DFT results

Q: What does derived from HSE06 and from r2SCAN's bands fitted to HSE06's (with spin-orbit coupling) give for YHS in P-6m2 (temperature: 300, bands: hse06, carriers: holes, doping: 19)?
A: The calculated fundamental gap including spin–orbit effects is 2.47 eV.